DFT results

| Crystal | Symmetry | Case | Theory | Remark | Result |
|---|---|---|---|---|---|
| CoSiTa4 | I422 | - | PBEsol+DMFT | - | γel 15.690 mJ/(mol K²) |
| AlNi5Se2 | I4/mmm | +2.25% biaxial strain in the (001) plane | PBEsol+DMFT | - | γel 14.280 mJ/(mol K²) |
| Ag4As3Ba2Sb | P-4m2 | - | r²SCAN | - | energy above the convex hull 37 meV per atom; crystal binding energy relative to isolated atoms 3.23 eV per atom; density of states at the Fermi energy 0.31 per eV per atom; band value of the electronic specific heat coefficient 7.3 mJ/(mol K²); volumetric mass density 7.18 g/cc; formation energy with SOC -0.556 eV per atom |
| AlAu4Ga2Y | R-3m | - | r²SCAN | - | energy above the convex hull 77 meV per atom; crystal binding energy relative to isolated atoms 3.87 eV per atom; density of states at the Fermi energy 0.33 per eV per atom; band value of the electronic specific heat coefficient 6.24 mJ/(mol K²); volumetric mass density 11.68 g/cc; formation energy with SOC -0.503 eV per atom |
| MgO3V | Pnma | - | r²SCAN+U | - | vibrational entropy at 50 K 2.5 J/(mol K); vibrational entropy at 100 K 14.5 J/(mol K); vibrational entropy at 200 K 49.0 J/(mol K); vibrational entropy at 298 K 82.0 J/(mol K); vibrational entropy at 600 K 156.0 J/(mol K); vibrational entropy at 1000 K 217.0 J/(mol K) |
| Pt2Ga with Au on 8 of 16 Pt sites | - | - | r²SCAN | it fails the test of stability | volumetric change from elements to compound -5.32 %; formation enthalpy ΔHf -0.326 eV/atom; decomposition energy (compound minus competing phases) 0.12 eV/atom |
| AgCo3 | Pmmn | - | PBEsol+DMFT | - | γel 199.40 mJ/(mol K²) |
| AgCa5In4 | P4/mmm | - | r²SCAN | - | energy above the convex hull 15 meV per atom; crystal binding energy relative to isolated atoms 2.80 eV per atom; density of states at the Fermi energy 0.48 per eV per atom; band value of the electronic specific heat coefficient 11.2 mJ/(mol K²); volumetric mass density 4.61 g/cc |
| pyrochlore Ca2O7Sb2 | - | - | r²SCAN, harmonic, at constant volume | - | r2SCAN harmonic phonon heat capacity at 298 K 207 J/(mol K) |
| CuNb12Sn3 | Pmmm | - | r²SCAN | - | energy above the convex hull 45 meV per atom; crystal binding energy relative to isolated atoms 5.81 eV per atom; density of states at the Fermi energy 1.23 per eV per atom; band value of the electronic specific heat coefficient 46.2 mJ/(mol K²); volumetric mass density 8.77 g/cc; formation energy with SOC -0.127 eV per atom |
| MgCdTeS | P3m1 | - | r²SCAN+rVV10, harmonic | - | ω_upper/ω_lower of the lowest phonon gap (r2SCAN, 1 if none) 1; zero-point energy (r2SCAN) 30.1 meV per atom; harmonic vibrational entropy at 298 K from r2SCAN 148.8 J/(mol K) |
| Ga2MnTi6 | P-62m | - | r²SCAN | - | energy above the convex hull 47 meV per atom; crystal binding energy relative to isolated atoms 4.40 eV per atom; density of states at the Fermi energy 0.92 per eV per atom; band value of the electronic specific heat coefficient 19.62 mJ/(mol K²); volumetric mass density 5.49 g/cc |